First-principles data

| Compound | Space group | System | Method | Remark | Highest zone-center phonon [cm-1] |
|---|---|---|---|---|---|
| Ta2Nb2CN | P3m1 | - | PET-OMat-S (machine-learned potential) | without LO-TO splitting | 619 |
| La2Pd2SiAs | P-6m2 | at 2 GPa | DFT-r2SCAN | without LO-TO splitting | 291 |
| BeHg2ZnS4 | P3m1 | - | DFT-r2SCAN | without LO-TO splitting | 598 |
| Nb4Mo3Pt | Pmmm | +1.5% biaxial strain in the (001) plane | DFT-r2SCAN | without LO-TO splitting | 247 |
| SbB3N4 | Amm2 | - | GFN1-xTB (tight binding) | without LO-TO splitting | 1619 |
| Ca2LaTaO6 | C2/m | - | DFT-r2SCAN | without LO-TO splitting | 774 |
| K2RaSnTe4 | I-42m | - | r2SCAN+rVV10 | has imaginary modes; without LO-TO splitting | 174 |
| Eu2H3Cl | P-3m1 | - | DFT-r2SCAN | without LO-TO splitting | 1073 |
| Cd4SSe3 | R3m | +2% biaxial strain in the (0001) plane, other dimensions held | DFT-PBEsol | without LO-TO splitting | 260 |
| CsCuTe | P63/mmc | - | DFT-r2SCAN | without LO-TO splitting | 171 |
| Sc2SbTe | R-3m | - | DFT-r2SCAN | without LO-TO splitting | 215 |
| TiMo3Al8 | Pm | - | PET-MAD-S 1.6 (machine-learned potential) | without LO-TO splitting | 408 |